Task: estimate the r2SCAN shifted to the HSE06 gap result for IrO₆PdSr in P3̄1c.
Answer: long-wavelength refractive index 2.59, electronic dielectric constant 6.72, real part of the complex refractive index at 589 nm 3.07, double refraction at long wavelengths 0.337, refractive-index anisotropy at 589 nm 0.661 and direct optical absorption onset E_onset at 1 μm⁻¹ 2.01 eV